Simulation summary

compound; space group; theory; result
KAgCmTe3; Cmcm; r²SCAN+rVV10; "E_above_hull 68 meV/atom; cohesive energy 3.63 eV atom⁻¹; density of states at the Fermi level 0.57 per eV per atom; bare Sommerfeld coefficient 1.62 ×10⁻⁴ k_B/K per atom; volumetric mass density 6.64 g/cm³; total magnetization 0.00 μB per formula unit"
Zr2CuP; P21/m; r2SCAN; "E_above_hull 0.0 meV/atom; cohesive energy 5.61 eV atom⁻¹; density of states at the Fermi level 0.65 per eV per atom; bare Sommerfeld coefficient 6.08 mJ/(mol K²); volumetric mass density 6.73 g/cm³"
BaSrPd2P2; P-3m1; r2SCAN; "E_above_hull 18 meV/atom; cohesive energy 4.23 eV atom⁻¹; density of states at the Fermi level 0.50 per eV per atom; bare Sommerfeld coefficient 7.14 mJ/(mol K²); volumetric mass density 5.96 g/cm³"
Ni4Rh4Zn; I4/mmm; r2SCAN; "E_above_hull 55 meV/atom; cohesive energy 4.69 eV atom⁻¹; density of states at the Fermi level 0.73 per eV per atom; bare Sommerfeld coefficient 15.57 mJ/(mol K²); volumetric mass density 10.49 g/cm³"
ZnGa3Sn; P21/m; r2SCAN; "E_above_hull 103 meV/atom; cohesive energy 2.55 eV atom⁻¹; density of states at the Fermi level 0.33 per eV per atom; bare Sommerfeld coefficient 3.95 mJ/(mol K²); volumetric mass density 6.55 g/cm³; SOC-corrected formation energy 0.103 eV atom⁻¹"
Pt5Ge; C2/m; r2SCAN; "E_above_hull 102 meV/atom; cohesive energy 5.49 eV atom⁻¹; density of states at the Fermi level 0.66 per eV per atom; bare Sommerfeld coefficient 9.36 mJ/(mol K²); volumetric mass density 18.91 g/cm³; SOC-corrected formation energy -0.092 eV atom⁻¹"
CePu2O4; Fd-3m; r²SCAN+U; "E_above_hull 139 meV/atom; density of states at the Fermi level 0.62 per eV per atom; bare Sommerfeld coefficient 10.22 mJ/(mol K²); volumetric mass density 9.23 g/cm³; density of states at the Fermi level with spin-orbit coupling 0.62 per eV per atom"
Ag3TeF8; C222; r2SCAN; "E_above_hull 160 meV/atom; cohesive energy 3.03 eV atom⁻¹; density of states at the Fermi level 0.44 per eV per atom; bare Sommerfeld coefficient 12.5 mJ/(mol K²); volumetric mass density 4.48 g/cm³; SOC-corrected formation energy -1.526 eV atom⁻¹"
TiZnSb; P4/nmm; r2SCAN; "E_above_hull 0.0 meV/atom; cohesive energy 3.31 eV atom⁻¹; density of states at the Fermi level 0.40 per eV per atom; bare Sommerfeld coefficient 2.82 mJ/(mol K²); volumetric mass density 6.82 g/cm³; SOC-corrected formation energy -0.407 eV atom⁻¹"
LiCrAl6; P4/mmm; r2SCAN; "E_above_hull 10 meV/atom; cohesive energy 3.47 eV atom⁻¹; density of states at the Fermi level 0.22 per eV per atom; bare Sommerfeld coefficient 4.16 mJ/(mol K²); volumetric mass density 3.01 g/cm³"
SrPd2SnSb; P4/nmm; r2SCAN; "E_above_hull 0.0 meV/atom; cohesive energy 3.98 eV atom⁻¹; density of states at the Fermi level 0.46 per eV per atom; bare Sommerfeld coefficient 5.45 mJ/(mol K²); volumetric mass density 7.77 g/cm³; SOC-corrected formation energy -0.810 eV atom⁻¹"
Ta4NiGa; P4/mcc; r2SCAN; "E_above_hull 0.0 meV/atom; cohesive energy 6.84 eV atom⁻¹; density of states at the Fermi level 0.50 per eV per atom; bare Sommerfeld coefficient 7.14 mJ/(mol K²); volumetric mass density 14.6 g/cm³; SOC-corrected formation energy -0.294 eV atom⁻¹"
TaNb6W5; Immm; r2SCAN; "E_above_hull 35 meV/atom; cohesive energy 7.22 eV atom⁻¹; density of states at the Fermi level 0.82 per eV per atom; bare Sommerfeld coefficient 23.0 mJ/(mol K²); volumetric mass density 13.5 g/cm³; SOC-corrected formation energy -0.013 eV atom⁻¹"
Mg6Pd5As; Immm; r2SCAN; "E_above_hull 70 meV/atom; cohesive energy 3.46 eV atom⁻¹; density of states at the Fermi level 0.31 per eV per atom; bare Sommerfeld coefficient 8.8 mJ/(mol K²); volumetric mass density 6.44 g/cm³"
ScZrPdZn; P4mm; r2SCAN; "E_above_hull 60 meV/atom; cohesive energy 4.38 eV atom⁻¹; density of states at the Fermi level 0.61 per eV per atom; bare Sommerfeld coefficient 5.76 mJ/(mol K²); volumetric mass density 7.00 g/cm³"
Sr2Pt4In3Ga; P-4m2; r2SCAN; "E_above_hull 60 meV/atom; cohesive energy 4.43 eV atom⁻¹; density of states at the Fermi level 0.44 per eV per atom; bare Sommerfeld coefficient 10.4 mJ/(mol K²); volumetric mass density 10.02 g/cm³; SOC-corrected formation energy -0.762 eV atom⁻¹"
Tc2O3F3; R-3; r2SCAN; "E_above_hull 0.0 meV/atom; cohesive energy 4.95 eV atom⁻¹; density of states at the Fermi level 0.35 per eV per atom; bare Sommerfeld coefficient 6.64 mJ/(mol K²); volumetric mass density 4.58 g/cm³"
BaPt2Sn2; P21/m; r2SCAN; "E_above_hull 0.0 meV/atom; cohesive energy 4.85 eV atom⁻¹; density of states at the Fermi level 0.43 per eV per atom; bare Sommerfeld coefficient 5.00 mJ/(mol K²); volumetric mass density 10.47 g/cm³; SOC-corrected formation energy -0.839 eV atom⁻¹"
YCo3Ga2; P6/mmm; r2SCAN; "E_above_hull 76 meV/atom; cohesive energy 4.31 eV atom⁻¹; density of states at the Fermi level 0.56 per eV per atom; bare Sommerfeld coefficient 7.92 mJ/(mol K²); volumetric mass density 7.57 g/cm³"
Sc4PtIn12; Im-3m; r2SCAN; "E_above_hull 97 meV/atom; cohesive energy 3.35 eV atom⁻¹; density of states at the Fermi level 0.29 per eV per atom; bare Sommerfeld coefficient 11.4 mJ/(mol K²); volumetric mass density 7.51 g/cm³; SOC-corrected formation energy -0.374 eV atom⁻¹"
La2Ag2GeSi; P3m1; r2SCAN; "E_above_hull 2 meV/atom; cohesive energy 4.36 eV atom⁻¹; density of states at the Fermi level 0.11 per eV per atom; bare Sommerfeld coefficient 1.50 mJ/(mol K²); volumetric mass density 6.89 g/cm³"
SrMg10Pd2; Fmmm; r2SCAN; "E_above_hull 48 meV/atom; cohesive energy 2.33 eV atom⁻¹; density of states at the Fermi level 0.46 per eV per atom; bare Sommerfeld coefficient 14.2 mJ/(mol K²); volumetric mass density 3.10 g/cm³"
TiCu2Zn; Fm-3m; r2SCAN; "E_above_hull 0.0 meV/atom; cohesive energy 3.68 eV atom⁻¹; density of states at the Fermi level 0.39 per eV per atom; bare Sommerfeld coefficient 3.68 mJ/(mol K²); volumetric mass density 7.64 g/cm³"
MnPd6Cu; P4/mmm; r2SCAN; "E_above_hull 15 meV/atom; cohesive energy 4.18 eV atom⁻¹; density of states at the Fermi level 0.93 per eV per atom; bare Sommerfeld coefficient 17.60 mJ/(mol K²); volumetric mass density 10.83 g/cm³"